r2SCAN+rVV10 run on BiSn3In (space group #11) finished: theoretical electronic band gap = 0.00 eV
DFT-r2SCAN run on Rh3PrB2 (space group #191) finished: B0 = 213 GPa
DFT-r2SCAN run on Cu9BaSi4 (space group #140) finished: ε′(633 nm) = 4.1, ε″(633 nm) = 25
r2SCAN+rVV10 run on AlBa3P3 (space group #64), T = 300 K finished: a-axis lattice thermal conductivity of a single 100 nm grain = 1.0 W m⁻¹ K⁻¹, lattice thermal conductivity κL of an individual 100 nm crystallite along the b axis = 1.1 W m⁻¹ K⁻¹, single-grain lattice thermal conductivity κl (c axis, 100 nm grain) = 1.0 W m⁻¹ K⁻¹
DFT-r2SCAN run on InPt6Sc (space group #123) finished: C11 = 303 GPa, C12 = 176 GPa, C13 = 178 GPa, C33 = 299 GPa, C44 = 96.9 GPa, C66 = 101 GPa
r2SCAN+rVV10 with HSE06 band edges run on Fm-3m NiO(100) on Fm-3m MgO(100) finished: valence-band edge of NiO above that of MgO = 1.22 eV, conduction-band edge of NiO above that of MgO = -0.840 eV
PBEsol+DMFT run on NiPdFeMn(11-20) (space group #156), 3.8 Å thick film finished: long-time d-shell moment in the paramagnet (maximum over sites) = 3.987 Bohr magnetons, largest equal-time local magnetic moment of any d shell = 4.065 Bohr magnetons
r2SCAN with HSE06 band edges run on MgBaO2 (space group #129), substitutional F impurity at the O site, 2c position, (x, y, z) = (0.25, 0.25, 0.66) (remark: further charges may be stable) finished: (+/0) charge transition level above the VBM = 4.17 eV, donor ionization energy (+/0) = 0.02 eV
DFT-r2SCAN run on TiTaSi2As2 (space group P4mm) finished: absolute value of eQV_zz/h at the tantalum nucleus = 796 MHz, highest zero-field quadrupole resonance frequency of the Ta nuclei = 171 MHz, Vzz(Si) = -4.13 ×10²¹ V/m², η of the EFG at Si = 0.06
a search for hops corrected in HSE06 (with a learned potential, which alone relaxed some or all structures) run on MgSr2Cl6 (space group #147), ion: Mg, by: vacancy, directions: 1 finished: Em(V_Mg) along the lowest-barrier path (HSE06) = 0.63 eV
DFT (LDA) run on HgRh2Nb (space group #139) finished: ΔHf = -0.43 eV atom⁻¹
r2SCAN+U run on Pu2K3O5F2 (space group #2) finished: closest Pu–O contact distance = 2.09 Å, closest Pu–F contact distance = 2.30 Å, closest K–F contact distance = 2.60 Å, closest K–O contact distance = 2.83 Å
r2SCAN+rVV10 with HSE06 band edges run on R-3m BaTiF6(01-12) on I-42d AgAlTe2(110) finished: valence-band edge of BaTiF6 above that of AgAlTe2 = -6.06 eV, conduction-band edge of BaTiF6 above that of AgAlTe2 = -1.39 eV
r2SCAN+rVV10 run on SbB2O2F5 (space group #1) finished: crystallographic density Dx = 3.41 g cm⁻³, energy relative to competing phases = 42 meV atom⁻¹, cohesive energy = 5.19 eV atom⁻¹
DFT-r2SCAN run on double perovskite IrLuBa2O6 finished: B0 = 158 GPa
DD-r2SCANH run on Si2H2S3 (space group #114) finished: difference between the lowest direct and fundamental band gaps (E_dir − Eg) in DD-r2SCANH = 0.00 eV